Simulation summary

TaZnAl2 (P4/mmm) was studied in vdW-DF3-opt2, where its longitudinal speed of sound in a polycrystal equals 5.336 km/s, its transverse speed of sound in a polycrystal equals 3.026 km/s and its elastic Debye temperature equals 403.7 K.
La2Fe3MoC4 (C222) was studied in DFT (PBEsol), where its longitudinal speed of sound in a polycrystal equals 5.107 km/s, its transverse speed of sound in a polycrystal equals 2.547 km/s and its elastic Debye temperature equals 363.1 K.
Ni3PdO4 (Fmmm) was studied in r2SCAN meta-GGA, where its longitudinal speed of sound in a polycrystal equals 6.337 km/s, its transverse speed of sound in a polycrystal equals 2.807 km/s and its elastic Debye temperature equals 432.2 K.
Ga4As3Bi (P-43m) was studied in DFT (PBEsol), where its longitudinal speed of sound in a polycrystal equals 4.174 km/s, its transverse speed of sound in a polycrystal equals 2.358 km/s and its elastic Debye temperature equals 267.8 K.
antiperovskite Yb3AlC was studied in SevenNet-0 (machine-learned potential), where its longitudinal speed of sound in a polycrystal equals 2.877 km/s, its transverse speed of sound in a polycrystal equals 1.633 km/s and its elastic Debye temperature equals 183.6 K.
NbIrCu4 (F-43m) was studied in PET-OMat-S (machine-learned potential), where its longitudinal speed of sound in a polycrystal equals 5.123 km/s, its transverse speed of sound in a polycrystal equals 2.698 km/s and its elastic Debye temperature equals 382.3 K.